Simulation summary

We ran DFT (r2SCAN) on Y3MgNi in P2_1/m and found that its Fermi-level density of states is 0.69 per eV per atom. We ran DFT (r2SCAN) on Sr4Pd3P in Pmm2 and found that its Fermi-level density of states is 0.39 per eV per atom. When Au2InGa2 in P2_1/m is calculated with DFT (r2SCAN), the Fermi-level density of states is 0.28 per eV per atom. When CuZn6Ga in P4/mmm is calculated with DFT (r2SCAN), the Fermi-level density of states is 0.28 per eV per atom. When YPt6Ga in P4/mmm is calculated with DFT (r2SCAN), the Fermi-level density of states is 0.69 per eV per atom. When Ba3Fe2HfO9 in P-3m1 is calculated with r2SCAN+U, the Fermi-level density of states is 0.093 per eV per atom. We ran DFT (r2SCAN) on SrIn2Ga2 in I4/mmm and found that its Fermi-level density of states is 0.20 per eV per atom. When Ba2Au3Bi5 in Ibam is calculated with r2SCAN+rVV10, the Fermi-level density of states is 0.47 per eV per atom. When Co3Ni2Rh2 in C2/m is calculated with DFT (r2SCAN), the Fermi-level density of states is 0.83 per eV per atom. We ran DFT (r2SCAN) on Pd5Cu2Ag2 in P-1 and found that its Fermi-level density of states is 0.60 per eV per atom. We ran DFT (r2SCAN) on LaY5In3 in P63/mcm and found that its Fermi-level density of states is 0.77 per eV per atom. When CaPt2In3 in Pn-3m is calculated with DFT (r2SCAN), the Fermi-level density of states is 0.57 per eV per atom.